Simulation summary

## TaPd₂ (Cmcm)
PBEsol+DMFT results
electronic heat capacity coefficient γ: 3.831 mJ/(mol K²)

## La₃Pt₄P₂ (C2/m)
r2SCAN meta-GGA results
energy above hull: 8 meV/atom
cohesive energy: 6.00 eV/atom
states at Fermi level: 0.36 per eV per atom
unenhanced Sommerfeld coefficient: 7.56 mJ/(mol K²)
density: 10.67 g/cm³
formation energy with spin-orbit coupling: -1.391 eV/atom

## KCo₂MnCl₈ (R-3)
r2SCAN+U+rVV10 results
energy above hull: 92 meV/atom
states at Fermi level: 0.55 per eV per atom
unenhanced Sommerfeld coefficient: 15.5 mJ/(mol K²)
density: 2.87 g/cm³

## Ba₂LaTeO₆ (I4/m)
r2SCAN meta-GGA results
energy above hull: 139 meV/atom
cohesive energy: 5.30 eV/atom
states at Fermi level: 0.26 per eV per atom
unenhanced Sommerfeld coefficient: 6.2 mJ/(mol K²)
density: 6.33 g/cm³
formation energy with spin-orbit coupling: -2.565 eV/atom

## sodalite-type Ca₄Al₆O₁₂Te
r2SCAN, harmonic results
ratio of the lowest phonon gap's upper edge to its lower (1 if there is no gap) by r2SCAN: 1.09
zero-point energy by r2SCAN: 77.0 meV per atom
vibrational entropy at 298 K by r2SCAN: 444 J/(mol K)

## Fe₄IrGa₅ (P4/mmm), cell parameters taken from Fe₄IrAl₅
PBEsol+DMFT results
electronic heat capacity coefficient γ: 50.41 mJ/(mol K²)

## TaVAsP (Imm2)
PBEsol+DMFT results
electronic heat capacity coefficient γ: 1.356 mJ/(mol K²)

## YbU₄N₅ (R-3m)
r2SCAN meta-GGA results
energy above hull: 10 meV/atom
cohesive energy: 6.35 eV/atom
states at Fermi level: 0.88 per eV per atom
unenhanced Sommerfeld coefficient: 20.8 mJ/(mol K²)
density: 13.55 g/cm³
formation energy with spin-orbit coupling: -1.607 eV/atom

## YMg₁₄Ti (Pm)
r2SCAN meta-GGA results
energy above hull: 53 meV/atom
cohesive energy: 2.02 eV/atom
states at Fermi level: 0.38 per eV per atom
unenhanced Sommerfeld coefficient: 14.4 mJ/(mol K²)
density: 2.16 g/cm³

## skutterudite Sn3Ir2Se3 (R-3)
r2SCAN meta-GGA results
isochoric heat capacity (50 K): 60.0 J/(mol K)
isochoric heat capacity (100 K): 132.8 J/(mol K)
isochoric heat capacity (200 K): 178.4 J/(mol K)
isochoric heat capacity (298 K): 189.6 J/(mol K)
isochoric heat capacity (600 K): 196.8 J/(mol K)
isochoric heat capacity (1000 K): 198.4 J/(mol K)

## Sc₂TaCo₂ (Cmmm)
PBEsol+DMFT results
electronic heat capacity coefficient γ: 17.295 mJ/(mol K²)

## Na₅Pr₄Ge₄O₁₆F (I-4)
r2SCAN meta-GGA results
isochoric heat capacity (50 K): 120 J/(mol K)
isochoric heat capacity (100 K): 306 J/(mol K)
isochoric heat capacity (200 K): 504 J/(mol K)
isochoric heat capacity (298 K): 597 J/(mol K)
isochoric heat capacity (600 K): 699 J/(mol K)
isochoric heat capacity (1000 K): 729 J/(mol K)